r²SCAN predicts that Al<sub>2</sub>GeTe (space group Pna2<sub>1</sub>) (remark: no self-trapped carrier was found) has a hole self-trapping energy of 0.00 eV.